Calculated properties

## Am1 Li1 Se2 (space group R-3m)
r²SCAN results
unscreened free-carrier plasma energy ħω_p: 2.15 eV
smallest eigenvalue of the unscreened plasma frequency tensor: 1.49 eV
lowest-energy plasmon: 1.17 eV
width of the transparency window above the plasmon: 0.00 eV
total solar absorptance of an opaque surface: 76 %
luminous transmittance of a 10 nm thick film: 65 %

## Pd2 Pt1 Sr2 (space group C2/c)
r²SCAN results
unscreened free-carrier plasma energy ħω_p: 2.52 eV
smallest eigenvalue of the unscreened plasma frequency tensor: 2.12 eV
lowest-energy plasmon: 6.78 eV
total solar absorptance of an opaque surface: 51 %
luminous transmittance of a 10 nm thick film: 33 %
bandwidth of hyperbolic dispersion: 0.00 eV

## Hf1 Sn1 Ti4 (space group P6/mmm)
r²SCAN results
unscreened free-carrier plasma energy ħω_p: 1.66 eV
smallest eigenvalue of the unscreened plasma frequency tensor: 1.50 eV
lowest-energy plasmon: 17.07 eV
total solar absorptance of an opaque surface: 43 %
luminous transmittance of a 10 nm thick film: 17 %
bandwidth of hyperbolic dispersion: 0.00 eV

## Mo3 N4 Ta3 (space group P4mm)
r²SCAN results
unscreened free-carrier plasma energy ħω_p: 4.95 eV
smallest eigenvalue of the unscreened plasma frequency tensor: 1.25 eV
lowest-energy plasmon: 15.56 eV
total solar absorptance of an opaque surface: 43 %
luminous transmittance of a 10 nm thick film: 25 %
bandwidth of hyperbolic dispersion: 0.16 eV